DFT results

Within r²SCAN, SrZn11Ga (C2/m) is found to have a L* of 90, a colour parameter a* of 0.00, a color parameter b* of -1 and a CIELAB chroma C* of 1.
Au$_{7}$Rh (No. 225) was studied in r²SCAN, where its L* equals 85, its colour parameter a* equals 3, its color parameter b* equals 5 and its CIELAB chroma C* equals 5.
Within r²SCAN, Au$_{5}$Cu$_{2}$Pd$_{5}$ (No. 12) is found to have a L* of 81, a colour parameter a* of 1, a color parameter b* of 5 and a CIELAB chroma C* of 5.
Within r²SCAN, InAg$_{3}$Ca$_{4}$ (No. 25) is found to have a L* of 86, a colour parameter a* of -2, a color parameter b* of 5 and a CIELAB chroma C* of 6.
Within r²SCAN, Zn$_{2}$Y$_{2}$GeSi (No. 59) is found to have a L* of 76, a colour parameter a* of -3, a color parameter b* of 8 and a CIELAB chroma C* of 8.
Within r²SCAN, Al$_{4}$Pt$_{2}$V (No. 166) is found to have a L* of 69, a colour parameter a* of -3, a color parameter b* of 0.00 and a CIELAB chroma C* of 3.
Within r²SCAN, Al$_{3}$AuPtNiZr$_{3}$ (No. 174) is found to have a L* of 79, a colour parameter a* of 0.00, a color parameter b* of 3 and a CIELAB chroma C* of 3.
Within r²SCAN, Sn$_{2}$CuMgSr (No. 119) is found to have a L* of 75, a colour parameter a* of -5, a color parameter b* of 1 and a CIELAB chroma C* of 5.
Within r²SCAN, VW4Cr (P4/mmm) is found to have a L* of 81, a colour parameter a* of 0.00, a color parameter b* of 1 and a CIELAB chroma C* of 1.
Within r²SCAN, Ru$_{2}$HfSc (No. 123) is found to have a L* of 74, a colour parameter a* of 0.00, a color parameter b* of 4 and a CIELAB chroma C* of 4.
Sc2Pd2Ag (C2/c) was studied in r²SCAN, where its L* equals 73, its colour parameter a* equals 2, its color parameter b* equals 5 and its CIELAB chroma C* equals 6.
Within r²SCAN, ordered AgGa$_{0.75}$Al$_{0.25}$ (No. 12) is found to have a L* of 91, a colour parameter a* of 0.00, a color parameter b* of -1 and a CIELAB chroma C* of 1.
AgPt$_{8}$Ba$_{3}$ (No. 160) was studied in r²SCAN, where its L* equals 80, its colour parameter a* equals -3, its color parameter b* equals 10 and its CIELAB chroma C* equals 10.
Sn$_{2}$Al$_{2}$Ba$_{3}$ (No. 71) was studied in r²SCAN, where its L* equals 71, its colour parameter a* equals 0.00, its color parameter b* equals -3 and its CIELAB chroma C* equals 3.
AlAuSc$_{4}$C$_{2}$ (No. 187) was studied in r²SCAN, where its L* equals 77, its colour parameter a* equals -3, its color parameter b* equals 4 and its CIELAB chroma C* equals 5.
CoRh4Ga5 (P4/mmm) was studied in r²SCAN, where its L* equals 73, its colour parameter a* equals 2, its color parameter b* equals 0.00 and its CIELAB chroma C* equals 2.
AlGaMgGe (No. 6) was studied in r²SCAN, where its L* equals 90, its colour parameter a* equals -1, its color parameter b* equals -1 and its CIELAB chroma C* equals 1.
RhRu$_{4}$Y$_{5}$ (No. 123) was studied in r²SCAN, where its L* equals 72, its colour parameter a* equals 3, its color parameter b* equals 9 and its CIELAB chroma C* equals 10.
BiSc$_{4}$S$_{2}$ (No. 63) was studied in r²SCAN, where its L* equals 71, its colour parameter a* equals 3, its color parameter b* equals 11 and its CIELAB chroma C* equals 11.
Within r²SCAN, Y3Rh4In (P4/mmm) is found to have a L* of 74, a colour parameter a* of 3, a color parameter b* of 10 and a CIELAB chroma C* of 11.
Ta5Pt3 (Cmmm) was studied in r²SCAN, where its L* equals 82, its colour parameter a* equals -2, its color parameter b* equals 7 and its CIELAB chroma C* equals 7.
AlCu$_{4}$Ca$_{2}$Si$_{3}$ (No. 115) was studied in r²SCAN, where its L* equals 74, its colour parameter a* equals 1, its color parameter b* equals 8 and its CIELAB chroma C* equals 8.
Zn$_{5}$Ti$_{2}$Si (No. 55) was studied in r²SCAN, where its L* equals 76, its colour parameter a* equals -2, its color parameter b* equals 3 and its CIELAB chroma C* equals 4.
Within r²SCAN, V5AlC2 (Immm) is found to have a L* of 79, a colour parameter a* of 0.00, a color parameter b* of 2 and a CIELAB chroma C* of 2.
Ga$_{3}$InPt$_{4}$Sr$_{2}$ (No. 115) was studied in r²SCAN, where its L* equals 83, its colour parameter a* equals -4, its color parameter b* equals 8 and its CIELAB chroma C* equals 9.
Within r²SCAN, Os$_{4}$PrB$_{4}$ (No. 86) is found to have a L* of 75, a colour parameter a* of 0.00, a color parameter b* of 1 and a CIELAB chroma C* of 1.
Ni$_{3}$Co$_{5}$ (No. 65) was studied in r²SCAN, where its L* equals 82, its colour parameter a* equals 4, its color parameter b* equals -2 and its CIELAB chroma C* equals 5.
RhMoV$_{2}$ (No. 123) was studied in r²SCAN, where its L* equals 84, its colour parameter a* equals 2, its color parameter b* equals 4 and its CIELAB chroma C* equals 5.
Within r²SCAN, ordered Sn$_{0.5}$Ge$_{0.5}$ (No. 186) is found to have a L* of 74, a colour parameter a* of 0.00, a color parameter b* of -6 and a CIELAB chroma C* of 6.
CuMgGe (No. 139) was studied in r²SCAN, where its L* equals 75, its colour parameter a* equals 2, its color parameter b* equals 5 and its CIELAB chroma C* equals 6.
Within r²SCAN, Ti4RhIr3 (I4/mmm) is found to have a L* of 79, a colour parameter a* of -1, a color parameter b* of 1 and a CIELAB chroma C* of 2.
W$_{3}$Ta$_{5}$ (No. 65) was studied in r²SCAN, where its L* equals 74, its colour parameter a* equals 2, its color parameter b* equals -1 and its CIELAB chroma C* equals 2.